Ir<sub>2</sub>Sb<sub>2</sub>SeS (#4) was studied in DFT (r2SCAN), where its conventional cell volume equals 233.2 Å³, its number of formula units Z equals 2 and its volume per atom equals 19.43 Å³.

HoIr (#221) was studied in DFT (r2SCAN), where its conventional cell volume equals 38.96 Å³ and its number of atoms in the cell equals 2.

Within DFT (PBEsol), In (R-3m) is found to have a conventional cell volume (hexagonal axes, 9 atoms) of 230.8 Å³.

Within PET-OMat-S (machine-learned potential), L12 AlCu<sub>3</sub> (#221) is found to have a conventional cell volume (Z = 1) of 49.65 Å³ and a volume per atom of 12.41 Å³.

Within DFT (r2SCAN), Ca<sub>3</sub>Pd<sub>2</sub>Ga<sub>2</sub> (#57) is found to have a conventional cell volume of 632.0 Å³ and a number of formula units Z of 4.

Within DFT (r2SCAN), Ni<sub>5</sub>Pd<sub>7</sub> (#12) is found to have a conventional cell volume of 321.8 Å³, a number of formula units Z of 2 and a volume per atom of 13.41 Å³.

Ca3Ru4Si4 (I4/mmm) was studied in DFT (r2SCAN), where its conventional cell volume equals 407.7 Å³ and its number of formula units Z equals 2.

Within r2SCAN+rVV10, ScMoSbO<sub>6</sub> (#187) is found to have a conventional cell volume (9 atoms) of 146.0 Å³.

PdRu<sub>2</sub>O<sub>4</sub> (#6) was studied in DFT (r2SCAN), where its conventional cell volume equals 861.6 Å³ and its number of formula units Z equals 11.

Within r2SCAN+D3(BJ), In<sub>2</sub>TeSe (#160) is found to have a conventional cell volume (hexagonal axes) of 388.8 Å³ and a number of formula units Z of 3.

hexagonal Li<sub>2</sub>O<sub>2</sub> was studied in DFT (PBE), where its conventional cell volume (Z = 2) equals 66.48 Å³ and its volume per atom equals 8.310 Å³.

Within PET-OMat-S (machine-learned potential), ZrW<sub>2</sub>N<sub>3</sub> (#71) is found to have a conventional cell volume of 131.1 Å³ and a number of formula units Z of 2.

AuCuSc<sub>2</sub>Te<sub>4</sub> (#121) was studied in r2SCAN+SOC, where its conventional cell volume (16 atoms) equals 505.6 Å³ and its volume per atom equals 31.60 Å³.

Within DFT (r2SCAN), Ag2Mg3F8 (C2/m) is found to have a conventional cell volume of 349.4 Å³ and a number of formula units Z of 2.

Within MS2, Rb<sub>2</sub>Y<sub>2</sub>S<sub>3</sub>O (#6) is found to have a conventional cell volume (8 atoms) of 201.9 Å³.

Within DFT (r2SCAN), Pt<sub>2</sub>Au<sub>2</sub>ZrO<sub>5</sub> (#11) is found to have a conventional cell volume (Z = 4) of 547.6 Å³.

Ag<sub>5</sub>Cu<sub>2</sub> (#166) was studied in DFT (r2SCAN), where its conventional cell volume (hexagonal axes, 21 atoms) equals 330.6 Å³.

MgHf3N (Pm-3m) was studied in r2SCAN+SOC, where its conventional cell volume (5 atoms) equals 88.07 Å³ and its volume per atom equals 17.61 Å³.

RbCa<sub>7</sub>W<sub>7</sub>ReO<sub>32</sub> (#3) was studied in r2SCANh, where its conventional cell volume (48 atoms) equals 643.2 Å³.

SiGeS<sub>3</sub>Se (#1) was studied in r2SCAN+D3(BJ), where its conventional cell volume (6 atoms) equals 156.6 Å³ and its volume per atom equals 26.10 Å³.

ZrTe2 (P-3m1) was studied in PBE+D3(BJ), where its conventional cell volume equals 84.20 Å³ and its number of formula units Z equals 1.

Within DFT (r2SCAN), LiRu<sub>9</sub> (#187) is found to have a conventional cell volume (Z = 1) of 136.0 Å³.

Within PET-OMAD-S (machine-learned potential), Ca<sub>3</sub>Zn<sub>2</sub>Ge<sub>4</sub> (#12) is found to have a conventional cell volume of 370.8 Å³ and a number of formula units Z of 2.

Pt<sub>2</sub>CuAg (#166) was studied in DFT (r2SCAN), where its conventional cell volume (hexagonal axes, Z = 3) equals 178.0 Å³.

Within DFT (r2SCAN), VMo<sub>3</sub>N<sub>4</sub> (#164) is found to have a conventional cell volume (8 atoms) of 77.28 Å³.

LiTlSe (#129) was studied in hybrid DFT (HSE06), where its conventional cell volume (Z = 2) equals 150.4 Å³ and its volume per atom equals 25.06 Å³.

Within DFT (PBE), Bi2Al4O9 (Pbam) is found to have a conventional cell volume (Z = 2) of 372.6 Å³ and a volume per atom of 12.42 Å³.

Within DFT (r2SCAN), ZrTiNbGa (#35) is found to have a conventional cell volume of 145.1 Å³ and a number of formula units Z of 2.

Within DFT (PBEsol), Nb6AlSnC2 (Fm-3m) is found to have a conventional cell volume of 631.4 Å³ and a number of atoms in the cell of 40.

La4PtCSe2 (R-3m, No. 166) was studied in DFT (r2SCAN), where its conventional cell volume (hexagonal axes, 24 atoms) equals 638.2 Å³ and its volume per atom equals 26.59 Å³.

Sc<sub>4</sub>Te<sub>5</sub>Se (#12) was studied in DFT (r2SCAN), where its conventional cell volume equals 581.8 Å³ and its number of formula units Z equals 2.

Within MACE-MPA-0 (machine-learned potential), AlTaO<sub>4</sub> (#109) is found to have a conventional cell volume of 255.0 Å³, a number of formula units Z of 4 and a volume per atom of 10.63 Å³.